Calculated properties

r2SCAN with HSE06 band edges gives N on O's site in Bi2W2O9 (space group Pbcn) (site 8d at 0.09 0.47 0.99) a transition level above valence band (+3/+2) of 0.82 eV and a transition level below conduction band (+3/+2) of 2.75 eV.
r2SCAN+rVV10 with HSE06 band edges predicts that Se-site N in Ba3P2Se8 (space group P21/c, monoclinic) (Wyckoff 4e, x = 0.12, y = 0.55, z = 0.15) (remark: further charges may be stable) has a transition level above valence band (0/-1) of 0.68 eV and a transition level below conduction band (0/-1) of 1.36 eV.
hybrid DFT (HSE06) gives the Si self-interstitial in MgSiO3 perovskite (remark: further charges may be stable) a transition level above valence band (+4/+2) of 3.21 eV, a transition level below conduction band (+4/+2) of 4.73 eV, a transition level above valence band (+2/0) of 6.01 eV and a transition level below conduction band (+2/0) of 1.92 eV.
DFT (r2SCAN) gives a substitutional S impurity at the O site in non-crystalline InGaZnO<sub>4</sub> (mean over sites) (remark: the same calculation in HSE06 failed its lab check; a learned potential made the glass) a transition level above valence band (+2/+1) of 1.15 eV, a transition level above valence band (+1/0) of 0.09 eV and a transition level above valence band (+2/0) of 0.62 eV.
DFT (r2SCAN) predicts that Gd on Si's site in amorphous Si2N2O (mean over sites) (remark: the same calculation in HSE06 failed its lab check in oxides; a learned potential made the glass) has a transition level above valence band (0/-1) of 0.26 eV.
r2SCAN with HSE06 band edges gives P on the Ga site in ordered GaAs0.875P0.125 (space group F-43m, cubic) (Wyckoff 16e, x = 0.13, y = 0.13, z = 0.13) (remark: further charges may be stable) a transition level above valence band (+2/+1) of 0.54 eV, a transition level below conduction band (+2/+1) of 0.95 eV, a transition level above valence band (+1/0) of 0.85 eV and a transition level below conduction band (+1/0) of 0.64 eV.
hybrid DFT (HSE06) predicts that Br on Se's site in Sb4(P2Se6)3 (space group P21/c) (site 4e at 0.43 0.14 0.38) has a transition level above valence band (+1/-1) of 1.35 eV and a transition level below conduction band (+1/-1) of 0.72 eV.
hybrid DFT (HSE06) gives H at an interstitial site in cubic In2O3 a transition level above valence band (+1/0) of 2.57 eV and a transition level below conduction band (+1/0) of 0.03 eV.
r2SCAN+rVV10 with HSE06 band edges gives vanadium-site Ti in V2O5 (space group Cmcm, orthorhombic) a transition level above valence band (+3/+2) of 0.48 eV, a transition level below conduction band (+3/+2) of 3.22 eV, a transition level above valence band (+2/+1) of 1.67 eV, a transition level below conduction band (+2/+1) of 2.04 eV, a transition level above valence band (+1/-1) of 2.16 eV and a transition level below conduction band (+1/-1) of 1.54 eV.
hybrid DFT (HSE06) gives the Tb self-interstitial in KTbS2 (space group R-3m, rhombohedral) (remark: 4f levels left out) a transition level above valence band (+1/0) of 3.00 eV and a transition level below conduction band (+1/0) of 0.20 eV.
hybrid DFT (HSE06) gives the O self-interstitial in Al2Si2O7 (space group C2/c, monoclinic) a transition level above valence band (+1/0) of 1.78 eV, a transition level below conduction band (+1/0) of 5.40 eV, a transition level above valence band (0/-1) of 3.18 eV, a transition level below conduction band (0/-1) of 4.01 eV, a transition level above valence band (-1/-2) of 3.78 eV and a transition level below conduction band (-1/-2) of 3.41 eV.
r2SCAN with HSE06 band edges predicts that O vacancy in Sc2Mo3O12 (space group Pbcn) (site 8d at 0.24 0.32 0.49) (remark: further charges may be stable) has a transition level above valence band (+2/+1) of 3.51 eV, a transition level below conduction band (+2/+1) of 1.63 eV, a transition level above valence band (+1/0) of 3.98 eV and a transition level below conduction band (+1/0) of 1.16 eV.